With AM05, we obtain for CaO₂Sr (space group P4/mmm, tetragonal) a unit-cell volume of 61.60 Å³ and a number of formula units Z of 1.
With DFT-r2SCAN, we obtain for LiN₃ (space group R3̄m, rhombohedral) a unit-cell volume (hexagonal axes) of 131.3 Å³ and a number of formula units Z of 3.
Calculations on As₃In₄P (space group I4̄2m, tetragonal) with PET-OMat-S (machine-learned potential) yield a unit-cell volume of 461.2 Å³ and a number of formula units Z of 2.
Calculations on C₃ClSTa₄ (space group R3m, rhombohedral) with DFT-r2SCAN yield a unit-cell volume (hexagonal axes) of 378.5 Å³ and a number of formula units Z of 3.